Y4Se3S3 in Pmc21
functional: PBEsol
cell volume: 445.8 Å³
number of formula units Z: 2

Ca10V6O25 in P-6
functional: r2SCAN
unit cell volume (Z = 1): 587.5 Å³

PdNi7Si8 in Cm, no. 8
functional: PBEsol
unit cell volume (32 atoms): 389.8 Å³
volume per atom: 12.18 Å³

PtIn16Sb15 in I-4m2, no. 119
functional: r2SCAN
unit-cell volume (64 atoms): 2218 Å³
volume per atom: 34.66 Å³

Ca2Pt2Cd in Immm
functional: r2SCAN
volume of the conventional unit cell: 222.8 Å³
number of atoms in the cell: 10
volume per atom: 22.28 Å³

Sn6SiC in P3m1, no. 156
functional: mBEEF
unit-cell volume (8 atoms): 226.0 Å³

YAl4N5 in C2/m, no. 12
functional: r2SCAN
cell volume: 197.2 Å³
number of formula units Z: 2
volume per atom: 9.860 Å³

Cu3Sb in P63/mmc, no. 194
functional: r2SCAN
volume of the unit cell: 116.6 Å³
number of atoms in the cell: 8

YBiO4 in I41/amd
functional: r2SCAN+D3(BJ)-ATM
unit cell volume: 370.8 Å³
number of atoms in the cell: 24
volume per atom: 15.45 Å³

Al4PAsSb2 in I-42m, no. 121
functional: MS2
cell volume V: 404.1 Å³
number of formula units Z: 2
volume per atom: 25.26 Å³

SnPtS4 in C2/m, no. 12
functional: PBE+D3(BJ)
unit cell volume (Z = 2): 245.3 Å³

Ti2MnCu2Zn2 in I4/mmm, no. 139
functional: r2SCAN
unit cell volume (Z = 2): 187.0 Å³
volume per atom: 13.36 Å³